DFT results

LaYO4 in Cm was studied in DFT-r2SCAN, where its upper bound on the polarization switching barrier equals 169 meV per atom, its upper bound to the double-well depth of the polar distortion equals 94.1 meV per atom and its energy of the nonpolar reference structure relative to the polar phase equals 94.1 meV per atom.